Calculated properties

r²SCAN run on MoDyO4F in #14 (remark: without LO-TO splitting) finished: highest phonon wavenumber at q = 0 (without LO–TO splitting) = 994 cm^-1
r²SCAN run on AlZnIrCo in #216 finished: density of states at the Fermi level with spin-orbit coupling = 0.23 per eV per atom, cohesive energy including spin-orbit coupling = 4.48 eV atom⁻¹
r²SCAN run on CuPt3Mg2Si4 in #115 finished: real permittivity ε′ at 633 nm = -10, Im(ε) at 633 nm = 10
r²SCAN+rVV10 run on Bi2AgLa in #129 finished: principal component of the electric field gradient at the lanthanum site = 2.45 ×10²¹ V/m², La quadrupolar asymmetry parameter η_Q = 0.00, La quadrupolar coupling magnitude = 12.2 MHz, max. NQR freq. (La) = 2.62 MHz, principal component of the electric field gradient at the silver site = -0.35 ×10²¹ V/m², Ag quadrupolar asymmetry parameter η_Q = 0.00
r²SCAN run on AgPdLa in #51 finished: reflection dip wavelength λ_dip = 610 nm, reflectance at the dip = 41 %
r²SCAN+rVV10 run on Ga2MgCl6 in #15 finished: Ga quadrupolar coupling magnitude = 45.3 MHz, max. NQR freq. (Ga) = 23.9 MHz
r²SCAN+rVV10 run on (112) InCdAgS3 surface in #8 finished: surface energy = 0.58 J/m2
r²SCAN and r²SCAN+rVV10 run on zinc indium telluride (ZnIn2Te4) in #121 (remark: signs depend on the cell's orientation) finished: electronic EO coefficient r41^el = 5.10 pm/V, electronic EO coefficient r63^el = 5.14 pm/V
HSE06 run on CuNiV4O12 in C2 finished: calculated E_g (direct) = 3.41 eV, calculated density = 3.62 g/cm³, formation energy with respect to competing phases = 8 meV atom⁻¹
r²SCAN+U run on Cr2Cu3CaSb2O12 in #201 finished: Cu magnetic moment = -0.65 Bohr magnetons, Cr magnetic moment = 2.41 Bohr magnetons, O magnetic moment = -0.07 Bohr magnetons
PBE0-1/3 run on AlInSc2N4 in #10 finished: calculated E_gap = 3.94 eV
r²SCAN run on Y5Si2As2 in #64 finished: 4p-projected electron count per As site in the occupied bands = 4.0, barycentre of the filled part of the As 4p band referenced to the Fermi energy = -3.18 eV
r²SCAN with HSE06 band edges run on ordered Hf0.5Ti0.5O2 in #2, Nb(Ti) center finished: photoluminescence linewidth at 300 K for recombination of a valence-band hole with the defect in charge state 0 = 0.60 eV
r²SCAN run on bixbyite In2O3 in Ia-3, Al on In's site next to Mg on In's site finished: (0/-) CTL above the VBM = 0.39 eV
HSE06+BSE run on TiGe2O6 in #162, with the lattice vectors of ZrGe2O6 finished: E_b^exc of the direct-exciton ground state = 0.718 eV, lowest optically allowed excitonic transition energy = 3.082 eV, 589 nm refractive index with excitonic contributions included = 2.437
HSEsol run on NiPtGeSi in #25, P = 2.5 GPa finished: lowest optical phonon frequency at Γ (imaginary shown as negative) = 135.9 cm^-1
rSCAN run on Nb6C5N in #162 finished: density of electronic states g(E) within roughly 0.4 eV on either side of the Fermi level = 0.406 states/eV per atom
r²SCAN with HSE06 band edges run on Ca2Ba3Si2N6 in #15, Al(Si) center finished: photoluminescence linewidth at 300 K for recombination of a conduction-band electron with the defect in charge state 0 = 0.38 eV
r²SCAN run on Sc2ZnO4 in #227 finished: a-axis lattice thermal conductivity at 300 K (r2SCAN, phonon BTE) = 15.25 W/m·K, r2SCAN lattice thermal conductivity κ_L in the b direction at 300 K from the phonon Boltzmann equation = 15.25 W/m·K, c-axis κ_lat at 300 K from first-principles Boltzmann transport (r²SCAN) = 15.25 W/m·K, Λ_50 at 300 K (phonon BTE, r2SCAN) = 96.4 nm, directionally averaged lattice thermal conductivity κ_l at 300 K for a monoisotopic composition (Peierls–Boltzmann equation, r2SCAN) = 15.43 W/m·K, τ_4ph⁻¹/τ_tot⁻¹ for heat-carrying modes (r2SCAN-BTE, T = 300 K) = 5.2 %
r²SCAN+SOC run on 1T-zirconium(IV) sulfide, n-type conduction (remark: The undoped crystal's own electrons and holes change the coefficient by 10 μV/K or more up to 10¹⁸ per cm³ at 900 K, and the second set's often at heavier doping and lower temperature too. Those values hang on the gap, and on giving electrons and holes the same relaxation time. r2SCAN usually makes a gap too narrow. HSE06 gives these bands a gap of 1.66 eV) finished: Seebeck coefficient at 900 K and a carrier concentration of 1e+18 cm⁻³ = -681 μV K⁻¹, Seebeck coefficient at 900 K and a carrier concentration of 1e+19 cm⁻³ = -563 μV K⁻¹, Seebeck coefficient at 900 K and a carrier concentration of 1e+20 cm⁻³ = -367 μV K⁻¹, Seebeck coefficient at 900 K and a carrier concentration of 1e+21 cm⁻³ = -183 μV K⁻¹
r²SCAN+rVV10 with HSE06 band edges run on trigonal CaSb2O6(11-20)/rhombohedral B(10-11) heterostructure finished: valence band lineup (CaSb2O6 measured from B) = -3.49 eV, conduction band lineup (CaSb2O6 measured from B) = -0.73 eV
r²SCAN+rVV10 run on Y2RhBi in P21/m finished: average interband dielectric loss factor ε″ over the 800–2500 nm band = 26
HSE06 run on Si36.36N18.18O45.45 glass, Ge(Si) center, mean value for the sites sampled (remark: this method failed its lab check in oxides; a learned potential made the glass; HSE06 spreads holes too much in silica) finished: effective Hubbard correlation energy U of the defect in the -1 charge state = -0.60 eV
PBEsol run on V7Ti in #166 finished: average volume per atom = 13.3 Å³/atom
vdW-DF-cx run on GaIn2Sb3 in #156 finished: calculated E_gap = 0.00 eV
r²SCAN run on silver(I) tetrafluoroborate (AgBF4) in #62 finished: Ag rms displacement from equilibrium along a, ⟨u_a²⟩^(1/2), at 298 K = 0.131 Å, RMS atomic displacement (Ag, b axis, 298 K) = 0.192 Å, rms thermal displacement of Ag atoms parallel to c at 298 K = 0.154 Å, B rms displacement from equilibrium along a, ⟨u_a²⟩^(1/2), at 298 K = 0.131 Å, RMS atomic displacement (B, b axis, 298 K) = 0.141 Å, rms thermal displacement of B atoms parallel to c at 298 K = 0.126 Å
HISS run on (010) WYN3 surface in #26, 5.9 Å thick (remark: doubtful: it includes the strain energy of another functional's geometry) finished: surface energy = 0.91 J/m2
r²SCAN+rVV10 run on tetragonal NbO2(101)/trigonal ZrSe2(0001) stack finished: interfacial work of separation = 0.668 J/m2, shortest nearest-neighbor distance across the interface = 2.62 Å, interface dipole = -1.55 eV
r²SCAN run on Ga9Mg2Na3 in #71 finished: net magnetic moment μ = 0.00 μB per atom
r²SCAN+rVV10 with HSE06 band edges run on scandium triiodide (ScI3) in #148, Hf(Sc) center, at the allowed chemical potentials that minimize its formation energy (remark: further charges may be stable) finished: formation energy E_f of the defect with charge +1 for a Fermi level at the top of the valence band = -1.82 eV, formation energy E_f of the defect with charge 0 for a Fermi level at the top of the valence band = 0.40 eV, formation energy E_f of the defect with charge -1 for a Fermi level at the top of the valence band = 3.54 eV
r²SCAN+U run on Ni0.625Mg0.375O in Fm-3m, random alloy finished: average volume per atom = 9.2 Å³/atom
r²SCAN+U run on CuLa3O6 in #10 finished: modulus of rigidity (G) = 53 GPa, Young's modulus = 141 GPa